Formula  Space group  Method  Correction by diffusion Monte Carlo to the cohesive energy [eV per atom]
ordered CsBr₀.₅Cl₀.₅  R-3m  diffusion Monte Carlo on cohesion (with LDA's fixed nodes, against r2SCAN)  0.15